| Formula | Space group | Functional | Result |
|---|---|---|---|
| NpIr2 | Fd-3m | PET-OMat-S (machine-learned potential) | conventional cell volume 429.8 Å³; number of atoms in the cell 24 |
| Sr6MoW3O18 | R3 | r2SCAN meta-GGA | conventional cell volume (hexagonal axes) 1139 Å³; number of formula units Z 3 |
| KCuIn2Se4 | Cc | r2SCAN meta-GGA | conventional cell volume 919.4 Å³; number of atoms in the cell 32 |
| WNi6Sn | P-3m1 | r2SCAN meta-GGA | conventional cell volume (16 atoms) 192.8 Å³ |
| CoRh2Pt | I-4m2 | GGA-PBEsol | conventional cell volume (8 atoms) 105.9 Å³; volume per atom 13.24 Å³ |
| NbV2P | Cmcm | GGA-PBEsol | conventional cell volume 220.2 Å³; number of atoms in the cell 16; volume per atom 13.76 Å³ |
| Fe(SO4)F (iron(III) sulfate fluoride) | C2/c | GGA-PBE | conventional cell volume (Z = 4) 352.8 Å³ |
| Ca3BeN2O | P4/mmm | GGA-PBEsol | conventional cell volume (Z = 1) 98.07 Å³ |
| BaLu2S4 | Fd-3m | DFT-LDA | conventional cell volume (56 atoms) 1515 Å³ |
| ScInN2 | P4/mmm | r2SCAN meta-GGA | conventional cell volume 48.48 Å³; number of formula units Z 1 |
| Ca6N2SbAs | Fm-3m | GGA-PBE | conventional cell volume (Z = 4) 897.9 Å³; volume per atom 22.45 Å³ |
| NbMo | Cmmm | GGA-PBE | conventional cell volume 67.08 Å³; number of formula units Z 2 |
| MoS3 | Imma | GGA-PBEsol | conventional cell volume 297.4 Å³; number of atoms in the cell 16 |
| HfAuAl | F-43m | OFR2 | conventional cell volume 239.2 Å³; number of formula units Z 4; volume per atom 19.93 Å³ |
| BaCaAuBi | F-43m | r2SCAN meta-GGA | conventional cell volume (Z = 4) 511.8 Å³ |
| Mo5WGe6Si6 | Amm2 | PET-OMAD-S (machine-learned potential) | conventional cell volume 505.8 Å³; number of atoms in the cell 36 |